[DFT (PBEsol)] Y4PSbBi2 in P2/m: unit cell volume = 221.3 Å³, number of formula units Z = 1
[r2SCANh] Sr2Ti6O11N2 in C2/m: unit cell volume (42 atoms) = 515.8 Å³
[GFN1-xTB (tight binding)] W2MoTaS8 in P-6m2: unit cell volume (Z = 1) = 205.7 Å³, volume per atom = 17.14 Å³
[DFT (r2SCAN)] TaCu2Al in P4/mmm: unit cell volume (4 atoms) = 54.98 Å³, volume per atom = 13.74 Å³
[optB88-vdW] BaGaAlSe4 in P4/nbm: unit cell volume (14 atoms) = 418.7 Å³, volume per atom = 29.91 Å³
[DFT (r2SCAN)] BaSrCa3Te5 in Cm: unit cell volume = 715.1 Å³, number of formula units Z = 2
[DFT (PBEsol)] MgHg4S4Te in I-4m2: unit cell volume = 530.0 Å³, number of formula units Z = 2
[PET-OMAD-S (machine-learned potential)] A15 Mo3Ga in Pm-3n: unit cell volume = 118.4 Å³, number of formula units Z = 2
[DFT (PBEsol)] LiAl2BiO6 in R3: unit cell volume (hexagonal axes) = 299.7 Å³, number of atoms in the cell = 30
[PBE+D3(BJ)] Ta2Re2S5Te3 in Cm: unit cell volume = 486.2 Å³, number of formula units Z = 2
[DFT (r2SCAN)] RuCu2Al2 in Cm: unit cell volume = 129.7 Å³, number of formula units Z = 2
[PET-MAD-S 1.6 (machine-learned potential)] MoSe2F in R-3m: unit cell volume (hexagonal axes) = 231.5 Å³, number of formula units Z = 3, volume per atom = 19.29 Å³
[r2SCAN+rVV10] FrKBr2 in R-3m: unit cell volume (hexagonal axes, Z = 3) = 501.6 Å³, volume per atom = 41.80 Å³
[optB88-vdW] spinel zinc manganite: unit cell volume (Z = 4) = 305.8 Å³
[PET-OMAD-S (machine-learned potential)] Ag2GaSn in P-6m2: unit cell volume (Z = 1) = 76.13 Å³
[DFT (r2SCAN)] Li4ZnO3 in C2: unit cell volume = 291.2 Å³, number of formula units Z = 4